DFT results

hexagonal intermetallic ScHfPt4In2 in P-6m2, no. 187 / DFT (r2SCAN) / reflectivity (450 nm) 44 % / reflectivity (550 nm) 37 % / reflectivity (633 nm) 40 % / reflectivity (650 nm) 43 %
triclinic Mn3OF5 in P-1, no. 2 / r2SCAN+U / Mn 3d projected DOS at the Fermi level (states/eV per Mn atom) 0.24 / O 2p projected DOS at the Fermi level (states/eV per O atom) 0.39 / F 2p projected DOS at the Fermi level (states/eV per F atom) 0.042
orthorhombic Th2CI3 in Ibam, no. 72 / DFT (r2SCAN) / calculated E_gap 0.00 eV
melt-quenched amorphous hafnium silicon zirconium oxynitride (Hf0.47Si0.31Zr0.22O1.15N0.567) / r2SCAN+rVV10 (remark: a learned potential made the glass; this method failed its lab check; its conductivities tend to be low) / k_AF (T = 100 K) 0.347 W m⁻¹ K⁻¹ / k_AF (T = 150 K) 0.485 W m⁻¹ K⁻¹ / k_AF (T = 200 K) 0.593 W m⁻¹ K⁻¹ / k_AF (T = 250 K) 0.675 W m⁻¹ K⁻¹ / k_AF (T = 400 K) 0.816 W m⁻¹ K⁻¹ / k_AF (T = 500 K) 0.863 W m⁻¹ K⁻¹
orthorhombic La3SbAs2 in Immm, no. 71 / r2SCAN+rVV10 / worst-axis resistivity scaling figure of merit ρ_0 × λ 420 ×10⁻¹⁶ Ω m²
CoAl0.5Zr0.5 in Pm-3m, no. 221, random alloy / DFT (r2SCAN) / mixing enthalpy 52.3 meV atom⁻¹ / symmetric Margules parameter W 0.418 eV per shared site / net spin magnetization 0.29 Bohr magnetons per atom / mass density 7.02 g/cm3 / excess volume relative to Vegard's law 1.3 %
tetragonal CdGa2GeN4 in I-42m, no. 121 / hybrid DFT (HSE06) / electron effective mass m* 0.18 m_0
trigonal cobalt nickel carbide Co3Ni3C in P-31m, no. 162 / PBEsol+DMFT at 600 K with a fixed double counting / proportion of states on the magnetic ions at the poorer edge of the DMFT band gap, defined as 0 if the gap is absent or set by a broad band 0.00 %
orthorhombic cesium beryllium scandium selenide CsBeScSe3 in Cmcm, no. 63 / r2SCAN+SOC / valence-band spin splitting Δ_v 0.00 meV / k-linear spin-splitting coefficient of the valence band 0.00 eV Å / conduction band spin-splitting energy 0.00 meV / conduction-band spin-splitting coefficient α 0.00 eV Å
monoclinic Hg3O2Cl2 in P2_1/c, no. 14 / r2SCAN+SOC (remark: The undoped crystal's own electrons and holes change the coefficient by 10 μV/K or more up to 10¹⁹ per cm³ at 600 K and up to 10²⁰ at 900 K, and the second set's often at heavier doping and lower temperature too. Those values, of which some even have their sign reversed, hang on the gap, and on giving electrons and holes the same relaxation time. r2SCAN usually makes a gap too narrow. HSE06 gives these bands a gap of 1.29 eV) / largest principal value of the undoped σ/τ tensor at 300 K 0.00015 ×10¹⁸ per Ω m s / largest principal value of the undoped σ/τ tensor at 600 K 0.070 ×10¹⁸ per Ω m s / largest principal value of the undoped σ/τ tensor at 900 K 0.67 ×10¹⁸ per Ω m s / electrical conductivity divided by relaxation time (undoped, second-best conducting axis, 300 K) 0.00012 ×10¹⁸ per Ω m s / electrical conductivity divided by relaxation time (undoped, second-best conducting axis, 600 K) 0.056 ×10¹⁸ per Ω m s / electrical conductivity divided by relaxation time (undoped, second-best conducting axis, 900 K) 0.55 ×10¹⁸ per Ω m s
single-layer MoSe2 on a Co(0001) electrode / r2SCAN+rVV10 / unrelaxed work of adhesion 1.18 J m⁻² / vertical distance between the monolayer and the surface 2.37 Å / WF of the contact 5.00 eV / change in E_vac after adding the 2D layer -0.545 eV
orthorhombic Ca4BiNTe in Cmcm, no. 63, absolute temperature 300 K / r2SCAN+rVV10 / 50% quantile of the κ_L-weighted phonon frequency distribution 37 cm-1 / 90% quantile of the κ_L-weighted phonon frequency distribution 200 cm-1
ilmenite-type magnesium metastannate, substitutional Al impurity at the Sn site (AlSn) / hybrid DFT (HSE06) / charge-state transition level (0/1-) referenced to the VBM 1.28 eV / charge-state transition level (0/1-) under the CBM 3.23 eV
K2AuSb in Cmcm / hybrid DFT (HSE06) / calculated E_gap 1.47 eV
cubic strontium tin oxide Sr6SnO8 in Fm-3m, no. 225 / B1WC / calculated E_gap 3.93 eV
hexagonal thallium molybdenum selenide TlMo3Se3(10-10) surface in P6_3/m, no. 176, top layer Se, then Tl / DFT (r2SCAN) / vacuum work function 3.80 eV
zincblende beryllium monosulfide, holes / r2SCAN+SOC / Seebeck coefficient S at T = 900 K and doping concentration 1e+18 cm⁻³ 737 uV/K / Seebeck coefficient S at T = 900 K and doping concentration 1e+19 cm⁻³ 539 uV/K / Seebeck coefficient S at T = 900 K and doping concentration 1e+20 cm⁻³ 343 uV/K / Seebeck coefficient S at T = 900 K and doping concentration 1e+21 cm⁻³ 161 uV/K
orthorhombic intermetallic Pd3CuGa2 in Ibam, no. 72 / DFT (r2SCAN) / mean Pd Bader volume 17.1 Å³ / mean Cu Bader volume 11.9 Å³ / mean Ga Bader volume 12.1 Å³
orthorhombic intermetallic PdCu5Zn2 in Pbam, no. 55 / DFT (r2SCAN) / Pd 4d projected DOS at the Fermi level (states/eV per Pd atom) 0.21 / Cu 3d projected DOS at the Fermi level (states/eV per Cu atom) 0.11 / Zn 3d projected DOS at the Fermi level (states/eV per Zn atom) 0.006
hexagonal intermetallic Ag3In in P6_3/mmc, no. 194 / DFT (r2SCAN) / Fermi-level density of states 0.31 per eV per atom
Cr5As4 in I4/m / DFT (r2SCAN) / elastic stiffness C16 9.6 GPa
trigonal cadmium manganese telluride Cd2MnTe3 in P3m1, no. 156 / r2SCAN+rVV10 / hole effective mass in the ab plane 0.52 m_0 / hole effective mass along c 1.5 m_0
tetragonal CuIn2AsS2(1 0 0) surface in I-4m2, no. 119, thickness t = 6.1 Å / MACE-MPA-0+D3(BJ) (machine-learned potential) / specific surface energy 0.70 J m⁻²
LaTeO in I4/mmm / DFT (PBEsol) / lowest ω_opt(Γ) (< 0 if imaginary) 48.12 cm-1 / average lattice thermal conductivity at 300 K 5.689 W m⁻¹ K⁻¹ / κ_lat ⊥ c at 300 K 7.262 W m⁻¹ K⁻¹ / phonon thermal conductivity along the c-axis at 300 K 2.543 W m⁻¹ K⁻¹ / κ_l,avg (300 K, no isotope scattering) 5.773 W m⁻¹ K⁻¹